DFT results

We ran r2SCAN on the (101) surface plane of Ta$_2$Co$_2$AlSb (space group I$\bar{4}$2d, tetragonal) (terminated by half a plane of Co over TaSb, Co and TaAl) and found that its vertical relaxation of surface cobalt (negative towards the centre of the slab) is -0.20 Å.
We ran HSE06 on MgCu₂SiTe₄ (space group No. 121) and found that its theoretical band gap is 1.56 eV.
When n-type carriers in Sr$_3$TeSe$_2$ (space group Immm, orthorhombic) is calculated with r2SCAN with spin–orbit coupling, the Seebeck coefficient at 600 K and a carrier concentration of 1e+18 cm⁻³ is -578 uV/K, the Seebeck coefficient at 600 K and a carrier concentration of 1e+19 cm⁻³ is -381 uV/K, the Seebeck coefficient at 600 K and a carrier concentration of 1e+20 cm⁻³ is -192 uV/K and the Seebeck coefficient at 600 K and a carrier concentration of 1e+21 cm⁻³ is -58 uV/K.
We ran r2SCAN on Ag2ZrAl (space group P4mm) and found that its average volume per atom is 18.1 Å³/atom.